{"formula": "Au2SbI", "sg": "P21/m", "xc": "r2SCAN+rVV10", "cell volume V (Z = 20) [Å³]": 2277, "volume per atom [Å³]": 28.46}
{"formula": "In2Al4N3P3", "sg": "P3m1", "xc": "HISS", "cell volume V (12 atoms) [Å³]": 199.0}
{"formula": "rock salt vanadium nitride", "sg": "Fm-3m", "xc": "SevenNet-0 (machine-learned potential)", "cell volume V (8 atoms) [Å³]": 70.25, "volume per atom [Å³]": 8.781}
{"formula": "Pt2ZnGa2", "sg": "P-3m1", "xc": "DFT (PBEsol)", "cell volume V [Å³]": 79.96, "number of atoms in the cell": 5}
{"formula": "NaN3", "sg": "R-3m", "xc": "PET-OMAD-S (machine-learned potential)", "cell volume V (hexagonal axes, Z = 3) [Å³]": 175.8}
{"formula": "ScTiRuCo", "sg": "P4mm", "xc": "r2SCAN meta-GGA", "cell volume V [Å³]": 59.78, "number of formula units Z": 1}
{"formula": "Tm3Sb", "sg": "P42/n", "xc": "r2SCAN meta-GGA", "cell volume V (Z = 8) [Å³]": 899.8}
{"formula": "TiAlGe", "sg": "Cmcm", "xc": "r2SCAN meta-GGA", "cell volume V (12 atoms) [Å³]": 188.4}
{"formula": "Ta6Ga5", "sg": "P63/mmc", "xc": "r2SCAN meta-GGA", "cell volume V (22 atoms) [Å³]": 371.8, "volume per atom [Å³]": 16.90}
{"formula": "Zr2MoO6", "sg": "C2/m", "xc": "r2SCAN meta-GGA", "cell volume V [Å³]": 203.4, "number of formula units Z": 2}
{"formula": "HfMoN2", "sg": "P-6m2", "xc": "AM05", "cell volume V [Å³]": 42.78, "number of formula units Z": 1, "volume per atom [Å³]": 10.69}
{"formula": "Ba3Tl4Sb4", "sg": "Immm", "xc": "r2SCAN+rVV10", "cell volume V [Å³]": 762.7, "number of formula units Z": 2, "volume per atom [Å³]": 34.67}
{"formula": "BaZnO2", "sg": "P3121", "xc": "r2SCAN+rVV10", "cell volume V (12 atoms) [Å³]": 199.0}
{"formula": "In6PAs4Sb", "sg": "P3m1", "xc": "DFT (PBE)", "cell volume V (12 atoms) [Å³]": 361.6, "volume per atom [Å³]": 30.14}
{"formula": "GeTe2O8", "sg": "Cc", "xc": "r2SCAN+rVV10", "cell volume V [Å³]": 564.1, "number of formula units Z": 4, "volume per atom [Å³]": 12.82}
{"formula": "BaSrSbBr", "sg": "R3m", "xc": "r2SCAN+rVV10+SOC", "cell volume V (hexagonal axes) [Å³]": 465.7, "number of formula units Z": 3}
{"formula": "Ce2PuSb2N2", "sg": "C2/m", "xc": "r2SCAN meta-GGA", "cell volume V [Å³]": 322.6, "number of formula units Z": 2}
{"formula": "YMg3Ag2", "sg": "P6/mmm", "xc": "r2SCAN meta-GGA", "cell volume V [Å³]": 129.8, "number of atoms in the cell": 6}
{"formula": "La6WO12", "sg": "R-3", "xc": "r2SCAN meta-GGA", "cell volume V (hexagonal axes, 57 atoms) [Å³]": 913.7}
{"formula": "In3Ga3AlP7", "sg": "R3m", "xc": "r2SCAN meta-GGA", "cell volume V (hexagonal axes) [Å³]": 949.0, "number of atoms in the cell": 42}
{"formula": "SeCl2", "sg": "C2", "xc": "r2SCAN+rVV10", "cell volume V (Z = 2) [Å³]": 162.3}
{"formula": "La3RuZn2", "sg": "P4/mmm", "xc": "HSE06 hybrid DFT", "cell volume V [Å³]": 153.2, "number of atoms in the cell": 6, "volume per atom [Å³]": 25.53}
{"formula": "PdPt3", "sg": "Pm-3m", "xc": "DFT (PBEsol)", "cell volume V [Å³]": 59.45, "number of atoms in the cell": 4}
{"formula": "K5Cu4O9", "sg": "Immm", "xc": "r2SCAN meta-GGA", "cell volume V (36 atoms) [Å³]": 640.1}
{"formula": "cementite (iron carbide)", "sg": "Pnma", "xc": "SevenNet-0 (machine-learned potential)", "cell volume V (16 atoms) [Å³]": 151.8}
{"formula": "Fe2GaP", "sg": "P21", "xc": "PET-OMat-S (machine-learned potential)", "cell volume V (8 atoms) [Å³]": 94.13}
{"formula": "LuGa2AlO6", "sg": "R-3", "xc": "DFT (PBEsol)", "cell volume V (hexagonal axes, Z = 3) [Å³]": 323.0}
{"formula": "Zr5OsSn2", "sg": "I4/mcm", "xc": "r2SCAN+rVV10", "cell volume V [Å³]": 698.2, "number of atoms in the cell": 32}
{"formula": "K2Cd2O3", "sg": "P21/c", "xc": "r2SCAN meta-GGA", "cell volume V [Å³]": 254.8, "number of atoms in the cell": 14}
{"formula": "Cs2PbMgBr6", "sg": "Fm-3m", "xc": "r2SCAN+rVV10", "cell volume V [Å³]": 1408, "number of formula units Z": 4}
{"formula": "SnPtS2Se2", "sg": "P2/m", "xc": "PBE+D3(BJ)", "cell volume V [Å³]": 129.0, "number of formula units Z": 1}
{"formula": "Cd2SSe", "sg": "P3m1", "xc": "PET-MAD-S 1.6 (machine-learned potential)", "cell volume V [Å³]": 108.1, "number of atoms in the cell": 4, "volume per atom [Å³]": 27.03}